Calculated properties

At the DD-r²SCANH level, monoclinic ferrocene (C10H10Fe) (3 GPa) shows a theoretical band gap E_g of 6.68 eV.

According to PBEsol, BaCaRh2Ge2 (barium calcium rhodium germanide) (P4mm, No. 99) has a bulk modulus K of 38 GPa.

At the r²SCAN shifted to the HSE06 gap with spin–orbit coupling level, FrScF4 (francium scandium fluoride) (Cmcm, No. 63) shows a direct-transition absorption onset at α = 1 × 10⁴ cm⁻¹ of 8.66 eV, a theoretical energy difference ΔE (absorption onset minus band gap) of 0.62 eV, a direct-transition absorption onset at α = 10 × 10⁴ cm⁻¹ of 8.88 eV, an α_dir(589 nm) of 0.00 per μm and an ideal solar conversion efficiency of a 0.5 micron thick PV cell without phonon-assisted absorption of 0.0 %.

According to WC, SrCaTi4O10 (strontium calcium titanium oxide) (P1, No. 1) (-3% biaxial strain parallel to (100), zero out-of-plane strain) (remark: doubtful) has an orientationally averaged effective hole mass (harmonic average) of 3.008 m₀.

According to HSE06, SrCu2GeS4 (P3221) (+1.5% uniaxial strain along [11-20]) has a theoretical minimum direct band gap of 2.536 eV.

According to r²SCAN, the (031) surface of La-Sc compound La5Sc (Cmcm, No. 63) (remark: on (031), next to La and Sc) has an energy of dissociatively adsorbed CH4 with adjacent fragments, using the r²SCAN functional of -1.23 eV.

According to r²SCAN with HSE06 band edges, crystalline Mo deposited on a-ZrO2 (remark: a learned potential made the glass; doubtful) has a hole Schottky barrier of 3.899 eV.

According to r²SCAN with HSE06 band edges, the H_i defect in Sr2ZnPdO5 (strontium zinc palladium oxide) (Cmc21, No. 36) has an unpaired electron number in the q = +1 state of 0.00, an unpaired electron number in the q = 0 state of 1 and an unpaired electron number in the q = -1 state of 0.00.

According to r²SCAN, the Sr-Ca-Ni-Sn compound SrCaNi4Sn2 (P-6m2, No. 187) has a theoretical band gap E_g of 0.00 eV.

According to r²SCAN+rVV10 with HSE06 band edges, the YGe(001)/B6P(01-12) interface (remark: this method failed a lab check: a barrier's change between two metals on one substrate) has an electron Schottky barrier of 1.12 eV and a hole Schottky barrier of 2.09 eV.

At the r²SCAN level, the Ti-Ni-Pt compound TiNi5Pt6 (Cmmm, No. 65) shows a magnetic moment at the Ti site of -0.19 μB.

At the DD-RSH-CAM level, LiBaBSe3 (C2/m, No. 12) (6 GPa) shows a theoretical minimum direct band gap of 2.492 eV.